Computed values

Formula & Space group & System & Functional & Remark & Result \\
\hline
tetragonal ordered In0.5Al0.5Sb & #115 & - & r2SCAN + SOC & The undoped crystal's own electrons and holes change the coefficient by 10 μV/K or more up to 10¹⁸ per cm³ at 900 K, and the second set's often at heavier doping and lower temperature too. Those values hang on the gap, and on giving electrons and holes the same relaxation time. r2SCAN usually makes a gap too narrow. HSE06 gives these bands a gap of 1.02 eV & thermopower S (undoped, a direction, 600 K) -305 μV K⁻¹; thermopower S (undoped, a direction, 900 K) -226 μV K⁻¹; intrinsic Seebeck coefficient along the c axis at 600 K -364 μV K⁻¹; intrinsic Seebeck coefficient along the c axis at 900 K -238 μV K⁻¹ \\
Hf2Nb4CN5 & P3m1 & - & PET-MAD-S 1.6 (machine-learned potential) & without LO-TO splitting & top zone-centre optical mode 623 cm^-1 \\
Mg6ZnBi & Amm2 & - & r²SCAN & - & Zn 3d PDOS at E_F (states/eV/Zn atom) 0.004; Bi 6s PDOS at E_F (states/eV/Bi atom) 0.011; Bi 6p PDOS at E_F (states/eV/Bi atom) 0.33 \\
V2Mo & I4/mmm & - & optB88-vdW & doubtful: it includes the strain energy of another functional's geometry & formation energy from the elements -0.09 eV/atom \\
AuCu3-type YPt3 & - & - & PET-OMAD-S (machine-learned potential) & without LO-TO splitting & top zone-centre optical mode 200 cm^-1 \\
rhombohedral SiCl3 & #148 & - & optB88-vdW & doubtful & electron effective mass m* 1.61 m0 \\
orthorhombic Mg3Nb2O8 & #64 & (001) slab, terminated by a half layer of Mg2O2, with O, Nb, MgO4, Nb, O and Mg2O2 beneath, from the bulk band edges & r²SCAN & - & E_vac − E_VBM 6.76 eV \\
monoclinic Cs2Pd2UTe4 & #12 & - & r2SCAN+rVV10 & - & max. atomic-sphere spin moment m_s 2.06 μ_B \\
hexagonal Ba4OI6 & #186 & at a temperature of 300 K & r2SCAN+rVV10 & - & frequency at which the normalised accumulated lattice thermal conductivity for 100 nm crystallites reaches 50% 24 cm^-1; frequency at which the normalised accumulated lattice thermal conductivity for 100 nm crystallites reaches 90% 88 cm^-1 \\
Sn2OF2 & C2/m & - & r2SCAN+rVV10 & - & average QTAIM charge of Sn 1.48 e; average QTAIM charge of O -1.30 e; average QTAIM charge of F -0.83 e \\
C8H20BNaO4 & P21212 & - & r2SCAN+rVV10 & - & bulk/shear modulus ratio 2.78; longitudinal wave speed c_L 3.64 km/s; shear wave velocity 1.79 km/s; v_m 2.01 km/s; T_D 286 K; lower limit of lattice thermal conductivity 0.92 W/m·K \\
monoclinic MgMnSi2O6 & #15 & - & r2SCAN+U and HSE06 & - & static ε_r 7.3 \\
rhombohedral Sc4Rh2PtGa & #166 & - & r²SCAN & - & rhodium electric field gradient (V_zz) -0.75 ×10²¹ V/m²; EFG asymmetry (Rh) 0.00; gallium electric field gradient (V_zz) 0.41 ×10²¹ V/m²; EFG asymmetry (Ga) 0.00; magnitude of the Ga quadrupole coupling constant 1.70 MHz; highest nuclear quadrupole resonance frequency of gallium 0.848 MHz \\
orthorhombic ordered LaGa2.5Al0.5 & #38 & - & r²SCAN & - & real part ε_1 of the complex permittivity for 633 nm light -12; imaginary part of the dielectric constant at a wavelength of 633 nm 29 \\
rhombohedral SnMoS4 & #160 & - & r2SCAN+D3(BJ) & - & calculated density 4.714 g/cm³; mean NN distance 2.496 Å; a-axis length 3.376 Å; unit-cell edge length c 36.72 Å; ⟨d⟩ from the Sn site to its 6 NNs 2.537 Å \\
orthorhombic SrMgSn & #62 & CB electrons & HSE06 + SOC & - & Seebeck coefficient at 600 K and a carrier concentration of 1e+18 cm⁻³ -45 μV K⁻¹; Seebeck coefficient at 600 K and a carrier concentration of 1e+19 cm⁻³ -64 μV K⁻¹; Seebeck coefficient at 600 K and a carrier concentration of 1e+20 cm⁻³ -142 μV K⁻¹; Seebeck coefficient at 600 K and a carrier concentration of 1e+21 cm⁻³ -72 μV K⁻¹ \\
rhombohedral Au4SiP & #166 & - & r²SCAN & - & calculated density 12.85 g/cm³; mean NN distance 2.573 Å; a-axis length 4.248 Å; unit-cell edge length c 21.01 Å; average distance from the Au site to the atoms in its nearest-neighbour shell 2.801 Å \\
tetragonal Sr2Au4GaSi3 & #115 & - & r²SCAN & - & ρλ product along the least favorable axis 17.8 ×10⁻¹⁶ Ω m² \\
tetragonal CoCu3Ni4 & #123 & - & PBEsol+DMFT & - & long-time d-shell moment in the paramagnet (maximum over sites) 1.125 μ_B; largest instantaneous d-shell moment m_inst 1.694 μ_B; effective mass enhancement 2.389 \\
a-Mg0.6Al0.4O1.2 on top of GaN & - & - & r2SCAN with hybrid band edges & a learned potential made the glass & hole injection barrier 1.865 eV \\
monoclinic SrSbAs & #8 & - & r2SCAN+rVV10 & - & electronic DOS at the Fermi energy 0.16 per eV per atom \\
tetragonal CaNi4Ga4 & #137 & - & r²SCAN & - & ρλ product along the least favorable axis 12.6 ×10⁻¹⁶ Ω m² \\
β-Ga2O3 & - & gallium-vacancy-assisted migration of gallium-site hafnium, 2- charge state & HSE & r2SCAN's barrier changed by -0.35 eV from the smaller supercell to the larger, so it may not be converged in the cell's size & migration barrier height along [0 1 0] 2.54 eV; highest TS energy among impurity hops 2.54 eV \\
monoclinic TiVO4 & #8 & - & r2SCAN+U & - & 11 component of the elastic stiffness tensor in Voigt notation 201 GPa; 12 component of the elastic stiffness tensor in Voigt notation 106 GPa; 13 component of the elastic stiffness tensor in Voigt notation 155 GPa; 22 component of the elastic stiffness tensor in Voigt notation 332 GPa; 23 component of the elastic stiffness tensor in Voigt notation 122 GPa; 33 component of the elastic stiffness tensor in Voigt notation 341 GPa \\